RbMgPSe4 [I222] / r2SCAN+rVV10 / magnetic moment 0.00 μB per formula unit
tetragonal RaMn$_2$N$_2$ [I4/mmm] / r²SCAN / magnetic moment 0.00 μB/formula unit
CuOsBr6 [C2/m] / r2SCAN+U+rVV10 / net magnetic moment 0.00 μB per formula unit
trigonal PbCa$_2$CuSi$_2$O$_8$ [P-3m1] / BLYP (remark: doubtful: the run may have ended in a false, metastable or unconverged electronic or spin state) / net moment per formula unit 0.00 μB
monoclinic LuNi$_2$Sn$_2$ [P2$_1$/m] / r²SCAN / net moment 0.00 μB/formula unit
double perovskite Sr$_2$MgOsO$_6$ / r²SCAN / magnetic moment 2.0 μB per formula unit
RbPd(SO4)2 [C2/m] / r²SCAN / total magnetic moment 0.00 μB per formula unit
Fe3C [R-3c] / PBEsol / net moment 5.22 μB/formula unit
fct iron platinum / AM05 / magnetic moment per formula unit 3.23 μB
CoNiAl2 [P4/mmm] / PBE / net magnetic moment 0.56 μB per formula unit
ScMg11Cd [C2/m] / r²SCAN / magnetic moment 0.00 μB/formula unit
CuAu-I-type PtMn / LAK (remark: doubtful: it relaxed to a cell whose proportions differ from the given one's by over 8%) / total magnetization 0.00 μB per formula unit
hexagonal CrPtAs [P-62m] / PBE (remark: another spin order may be lower) / total magnetization per formula unit 3.17 μ_B
cubic Cu$_4$B$_{12}$S$_7$ [F4$_1$32] / r2SCANh / net moment per formula unit 0.00 μB
orthorhombic BiGaO$_3$ [Pcca] / r²SCAN / magnetic moment 0.00 μB per formula unit
trigonal Mg$_3$Nb$_6$O$_{11}$ [P-3m1] / r2SCAN+rVV10 / magnetic moment 0.00 μB/formula unit
triclinic Mg$_4$MnV$_3$(PO$_4$)$_4$(OH)F$_3$ [P1] / r2SCAN+U / total magnetization per formula unit 0.00 μ_B
hexagonal FeB$_3$O$_6$ [P6$_3$/mmc] / r2SCAN+U / magnetic moment 0.00 μB per formula unit
rhombohedral AlZrV$_2$O$_6$ [R3] / r²SCAN / total magnetic moment 0.00 μB/formula unit
orthorhombic Cu2ZnTiTe4 [Aem2] / PBEsol / total spin moment 0.17 μB/formula unit
orthorhombic CrOCl (chromium(III) oxychloride) [Pmmn] / LAK / total spin moment 3.0 μB/formula unit
cubic Cr$_3$Pt [Pm-3n] / r²SCAN / total magnetization per formula unit 0.00 μ_B
rhombohedral SrLa$_3$SbSe$_4$ [R3] / r2SCAN+rVV10 / total magnetization per formula unit 0.00 μ_B
triclinic Ca$_4$Pb$_3$Ti$_3$Ta$_5$O$_{24}$F$_3$ [P1] / r²SCAN / net moment per formula unit 0.00 μB